Computed values

- Fd3̄m LiZn(110)/Fd3̄m LiGa(110), coincidence cell 2: r²SCAN+rVV10 work of interfacial separation 2.02 J/m², minimum interfacial distance 2.61 Å, work function of LiZn minus that of LiGa -0.303 eV
- Pnma SrSnO₃(001)/F4̄3m ZnSe(110): r²SCAN+rVV10 work of interfacial separation 1.17 J/m², minimum interfacial distance 1.99 Å, interface dipole Δ -1.17 eV
- R-3m RbLaS2(10-14) on P-4m2 Si3Ge(112) [diamond structure (110)]: r²SCAN+rVV10 work of interfacial separation 0.740 J/m², minimum interfacial distance 2.19 Å, interface dipole Δ -2.05 eV
- Pnma CuSbS₂(100)/Pnma Ba₃GeO(010): r²SCAN+rVV10 work of interfacial separation 1.36 J/m², minimum interfacial distance 2.03 Å
- I4̄2d CdSiAs₂(101)/F4̄3m TaRuSb(110): r²SCAN+rVV10 work of interfacial separation 1.76 J/m², minimum interfacial distance 2.45 Å, interface dipole Δ 0.31 eV
- P21/m TaS3(10-1) on R-3m CdCl2(0001): r²SCAN+rVV10 (remark: this method failed a lab check: work of separation) work of interfacial separation 0.20 J/m²
- Pnma BaCu₂Se₂(001)/Pm3̄m K₃OI(110): r²SCAN+rVV10 work of interfacial separation 0.950 J/m², minimum interfacial distance 1.78 Å, interface dipole Δ 3.44 eV
- Fm3̄m PbF₂(111)/P3̄m1 SnS₂(0001): r²SCAN+rVV10 work of interfacial separation 0.257 J/m², minimum interfacial distance 3.16 Å, interface dipole Δ 0.256 eV